Simulation summary

With r2SCAN, we obtain for InScF6 [Fm-3m] a unit cell volume (Z = 4) of 544.5 Å³. With PBEsol, we obtain for chalcopyrite InAgS2 [I-42d] a unit cell volume of 381.9 Å³ and a number of formula units Z of 4. Calculations on Cd5MgTe6 [P3m1] with r2SCAN yield a unit cell volume (Z = 1) of 420.5 Å³. Calculations on PbK2Br6 [I4/m] with PBEsol+D3 yield a unit cell volume of 566.1 Å³ and a number of atoms in the cell of 18. With r2SCAN, we obtain for AgCo3 [P-6m2] a unit cell volume (Z = 1) of 50.14 Å³. With r2SCAN, we obtain for Ta2CAs [P63/mmc] a unit cell volume (Z = 2) of 113.6 Å³ and a volume per atom of 14.20 Å³. With PET-MAD-S 1.6 (machine-learned potential), we obtain for SrIrRh2Ga4 [R-3m] a unit cell volume (hexagonal axes, Z = 3) of 425.8 Å³. With PET-OMAD-S (machine-learned potential), we obtain for LaAg2 [Fd-3m] a unit cell volume of 532.9 Å³ and a number of formula units Z of 8.